Computed values

crystal	symmetry	functional	result
NaGdSe2	R-3m	DFT (r2SCAN)	unit cell volume (hexagonal axes) 313.6 Å³; number of atoms in the cell 12; volume per atom 26.13 Å³
FeB (iron monoboride)	Cmcm	DFT (PBEsol)	unit cell volume (8 atoms) 61.79 Å³
Ca2AsBr	P3m1	DFT (PBE)	unit-cell volume (4 atoms) 127.3 Å³
Ba3Au4Zn2	C2/m	DFT (r2SCAN)	cell volume V (18 atoms) 504.9 Å³; volume per atom 28.05 Å³